First-principles data

| Formula | Symmetry | Theory | Result |
|---|---|---|---|
| SrAu5 | No. 191 | r2SCAN | unit cell volume 127.9 Å³; number of atoms in the cell 6 |
| ordered Cd2Sb3I0.5Cl0.5 | No. 5 | vdW-DF-cx | volume of the conventional unit cell 751.9 Å³; number of atoms in the cell 24 |
| PbCdS2 | No. 166 | PBEsol | volume of the conventional unit cell (hexagonal axes, Z = 3) 270.5 Å³ |
| TaTiNb4Ge4 | No. 83 | r2SCAN | cell volume 165.1 Å³; number of atoms in the cell 10 |
| Mn3Co3Ga2 | No. 47 | r2SCAN | cell volume V 102.1 Å³; number of formula units Z 1 |
| NbW4RuC6 | No. 187 | AM05 | unit cell volume (12 atoms) 123.5 Å³; volume per atom 10.29 Å³ |
| KTaN2 | P4/nmm | r2SCAN | cell volume 135.6 Å³; number of atoms in the cell 8; volume per atom 16.95 Å³ |
| SrHfIr2Al | No. 119 | r2SCAN | unit cell volume 207.5 Å³; number of atoms in the cell 10 |
| Ni3Te2Se4 | No. 12 | r2SCAN | unit cell volume 352.8 Å³; number of formula units Z 2 |
| TmRu | No. 221 | r2SCAN | cell volume V (Z = 1) 36.80 Å³ |
| Si | Im-3m | r2SCAN | unit cell volume 300.2 Å³; number of atoms in the cell 12 |
| Cs3Y2USe6 | No. 12 | r²SCAN+rVV10 | unit-cell volume (24 atoms) 786.2 Å³ |
| Cs6Al4O9 | R-3m | PBE | unit cell volume (hexagonal axes, Z = 3) 1136 Å³ |
| Na2Ba4W2O11 | No. 38 | r2SCAN | unit-cell volume (Z = 2) 595.5 Å³ |
| SrZrO3 | Amm2 | PBE | unit cell volume (Z = 2) 145.1 Å³; volume per atom 14.51 Å³ |
| AsOF | No. 2 | HSE06+D3 | unit cell volume 98.84 Å³; number of formula units Z 2 |
| TaPt2 | No. 63 | WC | volume of the unit cell (12 atoms) 191.0 Å³; volume per atom 15.91 Å³ |
| Y3Au2Ga | No. 123 | HSE06 | unit-cell volume 138.9 Å³; number of atoms in the cell 6; volume per atom 23.16 Å³ |
| Ir2Ni | No. 71 | SG4 | cell volume V (Z = 2) 77.42 Å³ |
| Cd3ZnS3Se | P3m1 | r2SCAN | cell volume 197.7 Å³; number of formula units Z 1 |
| CaLa3Mg5 | P4/nmm | r2SCAN | volume of the unit cell (Z = 8) 2186 Å³ |
| MgZr3N4 | No. 139 | r2SCAN | cell volume V 186.7 Å³; number of atoms in the cell 16 |
| ordered SnYCuAs1.5P0.5 | No. 8 | PET-MAD-S 1.6 (machine-learned potential) | unit cell volume 456.5 Å³; number of atoms in the cell 20 |
| W4C2SiGe | P-6m2 | LDA | volume of the conventional unit cell 102.3 Å³; number of formula units Z 1 |
| Sc4SnO8 | C2/m | PBEsol | volume of the unit cell (26 atoms) 349.5 Å³ |
| Co2Pt3PdNi2 | No. 25 | SevenNet-0 (machine-learned potential) | unit cell volume 107.3 Å³; number of formula units Z 1 |
| RbTi4Ge4Te4 | Cmmm | r2SCAN | unit cell volume (Z = 2) 653.4 Å³ |
| PbSc3Te6 | No. 148 | r2SCAN | unit cell volume (hexagonal axes) 1024 Å³; number of atoms in the cell 30 |
| Ba3Al3SiGe2 | No. 155 | PET-OMat-S (machine-learned potential) | unit cell volume (hexagonal axes, Z = 3) 769.8 Å³ |
| InSc3Ag2 | No. 123 | PBEsol | cell volume V 120.8 Å³; number of atoms in the cell 6; volume per atom 20.14 Å³ |
| CaZnCl4 | No. 10 | SevenNet-0+D3(BJ) (machine-learned potential) | cell volume V 145.5 Å³; number of formula units Z 1 |
| CoIrNiSi6 | No. 156 | PBEsol | unit cell volume 122.1 Å³; number of formula units Z 1 |